DFT results

With GGA-PBEsol, we obtain for InAsS4 [I-4] an elastic Debye temperature of 193.3 K.